Calculated properties

Crystal; Space group; Case; Theory; Thermoelectric power from AMSET for 10¹⁹ holes/cm³ at 600 K [uV/K]; p-type PF_max (AMSET, 600 K) [μW/(cm K²)]; Doping-optimised p-type AMSET power factor along the most favourable axis at 600 K [μW/(cm K²)]; p-type power factor anisotropy at 600 K (AMSET, best-axis peak over worst-axis value at the same doping); p-type zT_max at 600 K for an assumed κ_lat
Zn2AuAlTe4; I-42m; temperature: 600, bands: hse06, carriers: holes, doping: 19; AMSET without the carriers' screening of phonons (r2SCAN's bands fitted to HSE06's, with spin-orbit coupling); 368; 15.7; 15.8; 1.0; 0.61